Computed values

| compound | symmetry | method | remark | Pugh's ductility index (B/G) | longitudinal speed of sound [km/s] | transverse speed of sound [km/s] | mean sound velocity vm [km/s] | T_Debye [K] | lower limit of lattice thermal conductivity [W/m-K] |
|---|---|---|---|---|---|---|---|---|---|
| ScMg4Rh5 | P4/mmm | DFT-r2SCAN | metallic, and in good metals electrons carry most of the heat | 2.00 | 5.51 | 3.02 | 3.37 | 406 | 1.1 |
| CaTeF6 | Fm-3m | DFT-r2SCAN | - | 2.66 | 5.44 | 2.72 | 3.06 | 333 | 0.81 |
| Sr₃Y₃ScTe₈ | R3̄m | r2SCAN+rVV10 | metallic, and in good metals electrons carry most of the heat | 1.68 | 3.90 | 2.25 | 2.49 | 230 | 0.45 |
| PdPt₂Cu | Imma | DFT-r2SCAN | metallic, and in good metals electrons carry most of the heat | 2.92 | 4.50 | 2.18 | 2.45 | 300 | 0.83 |
| Cu₇Ag | C2/m | DFT-r2SCAN | metallic, and in good metals electrons carry most of the heat | 3.38 | 4.74 | 2.19 | 2.46 | 318 | 0.96 |
| SrNiOS | P4/nmm | DFT-r2SCAN | - | 2.86 | 4.93 | 2.41 | 2.71 | 312 | 0.81 |
| Ta₂CrRu | P4/mmm | DFT-r2SCAN | metallic, and in good metals electrons carry most of the heat | 2.20 | 5.42 | 2.88 | 3.22 | 387 | 1.0 |
| Sc3Mo2Si3 | P63/mcm | DFT-r2SCAN | metallic, and in good metals electrons carry most of the heat | 1.54 | 7.36 | 4.34 | 4.81 | 558 | 1.4 |
| MgHf₂Mo | P4/mmm | DFT-r2SCAN | metallic, and in good metals electrons carry most of the heat | 2.07 | 3.95 | 2.14 | 2.39 | 261 | 0.62 |
| AuSc₆Se₃S₂ | C2/m | DFT-r2SCAN | metallic, and in good metals electrons carry most of the heat | 1.73 | 5.32 | 3.04 | 3.38 | 372 | 0.87 |
| FeAl2SnO6 | P1 | r2SCAN+U | - | 2.13 | 7.76 | 4.17 | 4.66 | 646 | 1.9 |
| Ba₃Er₂O₅Cl₂ | I4/mmm | DFT-r2SCAN | - | 1.99 | 4.44 | 2.44 | 2.72 | 298 | 0.71 |